Calculations on FeClF6 (P2_1, monoclinic) with r2SCAN+U+rVV10 yield an average QTAIM charge of Fe of 2.16 e, an average QTAIM charge of Cl of 1.36 e and an average QTAIM charge of F of -0.59 e.
Calculations on PtRh3Se8 (C2/m) with r2SCAN+rVV10 yield a color coordinate L* of 75, a CIE 1976 a* coordinate of -1, a CIE b* of -4 and a CIELAB chroma C* of 4.